{"compound": "ZnInAl", "space_group": "Pm", "method": "r2SCAN meta-GGA", "CIELAB lightness L*": 91, "colour parameter a*": 0.00, "b*": -1, "C*ab": 1}
{"compound": "La3Pd3In2Sn", "space_group": "Amm2", "method": "r2SCAN meta-GGA", "CIELAB lightness L*": 77, "colour parameter a*": -2, "b*": 5, "C*ab": 5}
{"compound": "Mg2AgAl", "space_group": "Amm2", "method": "r2SCAN meta-GGA", "CIELAB lightness L*": 90, "colour parameter a*": 1, "b*": -2, "C*ab": 2}
{"compound": "Y4NiZn3", "space_group": "P4/mmm", "method": "r2SCAN meta-GGA", "CIELAB lightness L*": 73, "colour parameter a*": 1, "b*": 0.00, "C*ab": 1}